First-principles data

Calculations on CaBiTaO5 (Pbca) with DFT-r2SCAN yield a nearest neighbours (Ta–O) of 1.88 Å, a nearest neighbours (Bi–O) of 2.14 Å and a nearest neighbours (Ca–O) of 2.29 Å.

Calculations on Sc3Ni6Si2 (Im-3m) with DFT-r2SCAN yield a nearest neighbours (Ni–Si) of 2.33 Å and a nearest neighbours (Sc–Ni) of 2.69 Å.

Calculations on Sc₁₂Cu₆Sn (Im3̄) with DFT-r2SCAN yield a nearest neighbours (Cu–Cu) of 2.36 Å, a nearest neighbours (Sc–Cu) of 2.50 Å and a nearest neighbours (Sc–Sn) of 3.21 Å.

With DFT-r2SCAN, we obtain for Rb₂MgZnF₆ (P4/mmm) a nearest neighbours (Mg–F) of 2.02 Å, a nearest neighbours (Zn–F) of 2.04 Å and a nearest neighbours (Rb–F) of 2.89 Å.

With r2SCAN+U+rVV10, we obtain for RbCoCl3 (P63/mmc) a nearest neighbours (Co–Cl) of 2.45 Å and a nearest neighbours (Rb–Cl) of 3.48 Å.

Calculations on NpRh2Si2 (I4/mmm) with DFT-r2SCAN yield a nearest neighbours (Rh–Si) of 2.41 Å and a nearest neighbours (Np–Si) of 3.13 Å.

Calculations on LaNiSn₃ (Cmmm) with DFT-r2SCAN yield a nearest neighbours (Ni–Sn) of 2.49 Å and a nearest neighbours (La–Sn) of 3.37 Å.

Calculations on Na₅AmO₄ (Immm) with DFT-r2SCAN yield a nearest neighbours (Na–O) of 2.29 Å and a nearest neighbours (Am–O) of 2.36 Å.

Calculations on Mg7Ag (Fm-3m) with DFT-r2SCAN yield a nearest neighbours (Mg–Ag) of 3.11 Å and a nearest neighbours (Mg–Mg) of 3.11 Å.

With DFT-r2SCAN, we obtain for MgGa₆Sn₂ (C2/m) a nearest neighbours (Ga–Ga) of 2.65 Å, a nearest neighbours (Ga–Sn) of 2.87 Å and a nearest neighbours (Mg–Ga) of 2.88 Å.

Calculations on CsLiFe₂I₈ (P3̄) with r2SCAN+U+rVV10 yield a nearest neighbours (Fe–I) of 2.55 Å, a nearest neighbours (Li–I) of 2.97 Å and a nearest neighbours (Cs–I) of 4.14 Å.

Calculations on GaHTe (Cm) with r2SCAN+rVV10 yield a nearest neighbours (H–H) of 0.74 Å, a nearest neighbours (Ga–Ga) of 2.43 Å and a nearest neighbours (Ga–Te) of 2.66 Å.

Calculations on SrAu₂Ge₂ (I4/mmm) with DFT-r2SCAN yield a nearest neighbours (Ge–Ge) of 2.51 Å, a nearest neighbours (Au–Ge) of 2.64 Å and a nearest neighbours (Sr–Au) of 3.45 Å.

With DFT-r2SCAN, we obtain for Sr₈Sn₂Ge (C2/m) a nearest neighbours (Sr–Ge) of 3.28 Å and a nearest neighbours (Sr–Sn) of 3.43 Å.

With DFT-r2SCAN, we obtain for CuBO₂ (I4̄2d) a nearest neighbours (B–O) of 1.49 Å and a nearest neighbours (Cu–O) of 2.11 Å.

Calculations on Cs₃Cu₂Br₅ (Pnma) with r2SCAN+rVV10 yield a nearest neighbours (Cu–Br) of 2.33 Å and a nearest neighbours (Cs–Br) of 3.48 Å.